| crystal | method | remark | mass density of the insulator [g/cm3] | optical permittivity of the dielectric |
|---|---|---|---|---|
| amorphous Al0.6La0.4O1.5 on Ge | r2SCAN | a learned potential made the glass; this method failed its lab check | 4.469 | 3.275 |
| Ge covered by Ge0.7Ta0.3O2.15 | r2SCAN | a learned potential made the glass; this method failed its lab check | 4.462 | 2.842 |